YF₃ (Fm-3m) / LDA / cell volume (16 atoms): 160.4 Å³ / volume per atom: 10.03 Å³
NaNbN2 (R-3m) / PBEsol / cell volume (hexagonal axes): 141.4 Å³ / number of atoms in the cell: 12
FrRb₃Te₂ (P-4m2) / PBEsol / cell volume: 315.1 Å³ / number of atoms in the cell: 6
GaAlO₃ (R3) / MACE-MPA-0 (machine-learned potential) / cell volume (hexagonal axes, Z = 6): 291.8 Å³
Ti₂VSe₆ (C2/m) / vdW-DF2 / cell volume: 447.1 Å³ / number of formula units Z: 2
V₃S₈ (P-3m1) / r2SCAN / cell volume (Z = 1): 205.4 Å³
K₂NiS₂ (Immm) / r2SCAN+rVV10 / cell volume (Z = 2): 221.9 Å³ / volume per atom: 22.19 Å³
BaCdBiF (P4/nmm) / HSE06 / cell volume (8 atoms): 217.1 Å³
Ag₄Zn₂TiGeSe₈ (C2) / HSE06 / cell volume (32 atoms): 807.0 Å³ / volume per atom: 25.22 Å³
ordered Mg₂Zn₁.₅Hg₀.₅La (Amm2) / PBEsol / cell volume (20 atoms): 458.5 Å³
RbUF₆ (R-3) / PBEsol / cell volume (hexagonal axes): 421.0 Å³ / number of atoms in the cell: 24
KCo4Be2As2 (P4/mmm) / r2SCAN / cell volume (9 atoms): 131.8 Å³
Na₅Co₃F₁₂ (P-1) / r2SCAN+U / cell volume: 238.4 Å³ / number of formula units Z: 1
HfZrSn2O8 (C222) / PBEsol / cell volume: 335.7 Å³ / number of atoms in the cell: 24
Ag₂In (P6₃/mmc) / SevenNet-l3i5 (machine-learned potential) / cell volume: 119.5 Å³ / number of atoms in the cell: 6
CdO (I4/m) / r2SCAN / cell volume (16 atoms): 309.0 Å³ / volume per atom: 19.32 Å³
ZrTe₂ (Cmc2₁) / r2SCAN+rVV10 / cell volume: 379.0 Å³ / number of atoms in the cell: 12
RbLiTeO₄ (I-4) / r2SCAN / cell volume: 258.9 Å³ / number of atoms in the cell: 14
ordered Cs₀.₅K₀.₅CaBi (P4mm) / HSE06 / cell volume: 262.8 Å³ / number of atoms in the cell: 6 / volume per atom: 43.80 Å³
SnPbTi₂O₆ (I4mm) / HSE06 / cell volume (20 atoms): 270.4 Å³
B-type Sc2O3 (C2/m) / rigid-ion Morse (force field) / cell volume (30 atoms): 347.6 Å³
Cs₃RbRhO₄ (Cm) / HSE06 / cell volume: 438.5 Å³ / number of atoms in the cell: 18
Ag3AsSe3 (R3c) / SCAN / cell volume (hexagonal axes): 991.1 Å³ / number of formula units Z: 6
In₂BiAs (I-42d) / r2SCAN+rVV10 / cell volume (16 atoms): 521.4 Å³
InGa₂AlO₆ (R3) / MACE-MPA-0 (machine-learned potential) / cell volume (hexagonal axes): 310.4 Å³ / number of formula units Z: 3
V₆RhGa (Pm-3) / HSE06 / cell volume (8 atoms): 105.4 Å³
Ag₆SnSO₈ (I4₁/amd) / MACE-MPA-0 (machine-learned potential) / cell volume (64 atoms): 979.7 Å³
HfSnS₃Se (P3m1) / rev-vdW-DF2 / cell volume: 139.1 Å³ / number of formula units Z: 1
ordered Ti₀.₅Zr₀.₅SiO₄ (I-4) / MACE-MPA-0 (machine-learned potential) / cell volume (24 atoms): 232.5 Å³ / volume per atom: 9.686 Å³
ordered PbZr₀.₅Ti₀.₅O₃ (I4mm) / MACE-MPA-0+D3(BJ) (machine-learned potential) / cell volume: 274.6 Å³ / number of atoms in the cell: 20 / volume per atom: 13.73 Å³
AuCuIn₄ (I422) / WC / cell volume (Z = 2): 248.6 Å³
ZrPtGe (F-43m) / PBE / cell volume (Z = 4): 240.0 Å³ / volume per atom: 20.00 Å³